{"formula": "La₂CaBa₃Te₆", "sg": "C2/m", "xc": "r2SCAN+rVV10", "remark": "metallic, and in good metals electrons carry most of the heat", "bulk over shear modulus": 1.82, "longitudinal sound speed [km/s]": 3.64, "transverse sound speed [km/s]": 2.05, "mean sound speed [km/s]": 2.28, "Debye temperature [K]": 203, "minimum lattice thermal conductivity [W/(m K)]": 0.38}